How well do first-principles methods describe CdI2-type VCl2 (P-3m1)?

Formation energy: calculated: BEEF-vdW, with its ensemble's spread -1.379 eV/atom; GGA-PBE -1.227 eV/atom; vdW-DF3-opt2 -1.366 eV/atom; GGA-PBEsol -1.222 eV/atom; HSE06 -1.893 eV/atom; MS2 -1.599 eV/atom; HSE06+D3 -1.864 eV/atom; LDA -1.313 eV/atom; revPBE+D3 -1.214 eV/atom; rVV10 -1.381 eV/atom; rev-vdW-DF2 -1.343 eV/atom; r2SCAN+D4 -1.763 eV/atom; optB88-vdW -1.45 eV/atom; r²SCAN -1.718 eV/atom | experiment: -108 kcal/mol, or -1.561 eV/atom (formation enthalpy, 298 K); -452 kJ/mol, or -1.56 eV/atom (formation enthalpy, 298 K); -110 kcal/mol, or -1.59 eV/atom (formation enthalpy, CdI2 type, 298 K)
Lattice constant c: calculated: r2SCAN-L 6.004 Å; rev-vdW-DF2 5.866 Å; MS2 6.326 Å; HSEsol 6.325 Å; HSE06 6.76 Å; optB86b-vdW 5.87 Å; r2SCAN+D3 5.818 Å; PBE+U 6.79 Å; PBE0 6.755 Å; HSE06+D3 5.687 Å; LAK 5.792 Å; rVV10 5.789 Å; GGA-PBE 6.863 Å; r²SCAN 6.099 Å | experiment: 5.84 Å (CdI2 type, 298 K); 5.835 Å (CdI2 type); 5.83 Å (CdI2 type, X-ray powder diffraction)
Cohesive energy: calculated: r2SCAN+rVV10 4.29 eV/atom; r²SCAN 4.14 eV/atom; GGA-PBE 3.97 eV/atom | experiment: 3.98 eV per atom (heats of formation)
Lattice constant a: calculated: r2SCAN+U+rVV10 3.585 Å; r2SCAN-L 3.561 Å; r²SCAN 3.576 Å; GGA-PBE 3.533 Å; BEEF-vdW 3.625 Å; r2SCAN+D4 3.555 Å; optB88-vdW 3.52 Å; MS2 3.565 Å; PBE0 3.605 Å; optB86b-vdW 3.474 Å; rVV10 3.545 Å; HSE06 3.605 Å; vdW-DF3-opt2 3.462 Å; HSEsol 3.539 Å | experiment: 3.601 Å (CdI2 type); 3.6 Å (CdI2 type, 298 K)
Bulk modulus: calculated: r2SCAN+U+rVV10 25.3 GPa | experiment: 22.5 GPa
Density: calculated: r2SCAN+U 2.95 g/cm³; r²SCAN 3 g/cm³; HSE06 2.68 g/cm³; GGA-PBE 2.72 g/cm³; r2SCAN+U+rVV10 3.13 g/cm³ | experiment: 3.09 g/cm³ (293 K)